Simulation summary

Calculations on zinc blende CdSe with r2SCAN+rVV10 yield a unit cell volume of 227.3 Å³, a number of formula units Z of 4 and a volume per atom of 28.41 Å³. Calculations on In$_{2}$PAs (P$\bar{4}$m2, no. 115) with GGA-PBEsol yield a unit cell volume of 106.5 Å³ and a number of formula units Z of 1. With HSE12s, we obtain for In3As2 (R-3m) a unit cell volume (hexagonal axes, 15 atoms) of 364.1 Å³. Calculations on La$_{3}$Zn$_{2}$Sn$_{2}$ (Immm, no. 71) with AM05 yield a unit cell volume of 385.3 Å³ and a number of formula units Z of 2. With PET-OMAD-S (machine-learned potential), we obtain for Ta$_{8}$Ru (I4/mmm, no. 139) a unit cell volume (Z = 2) of 308.2 Å³. With r²SCAN, we obtain for Ti$_{4}$Sn$_{2}$N (Pbam, no. 55) a unit cell volume of 233.5 Å³, a number of formula units Z of 2 and a volume per atom of 16.68 Å³. With HSE, we obtain for In$_{2}$STe$_{2}$ (Imm2, no. 44) a unit cell volume of 343.3 Å³ and a number of formula units Z of 2. With r2SCAN+D3, we obtain for EuZnGeS$_{4}$ (Fddd, no. 70) a unit cell volume (Z = 32) of 4988 Å³. With r2SCAN+D3(BJ), we obtain for VIr$_{2}$Zn (P4/mmm, no. 123) a unit cell volume (Z = 1) of 53.90 Å³. With rSCAN, we obtain for Tl$_{3}$AsSe$_{2}$S (Cm, no. 8) a unit cell volume of 411.5 Å³, a number of atoms in the cell of 14 and a volume per atom of 29.39 Å³. Calculations on cubic TaC with GGA-PBE yield a unit cell volume of 89.69 Å³ and a number of atoms in the cell of 8. Calculations on TlLuW$_{2}$O$_{8}$ (C2/c, no. 15) with r²SCAN yield a unit cell volume (48 atoms) of 626.9 Å³.